Sc2AlIn (space group Fm-3m) was studied in BEEF-vdW, where its conventional cell volume equals 337.0 Å³ and its number of atoms in the cell equals 16.